DFT results

- AlW<sub>2</sub>Ti [P4/mmm, #123]: GGA-PBEsol compression modulus 192 GPa